Simulation summary

Q: What does r2SCAN give for MgLaCu2Ge2 [P-3m1]?
A: The ρ × λ parallel to the c axis is 14.81 10⁻¹⁶ Ω m².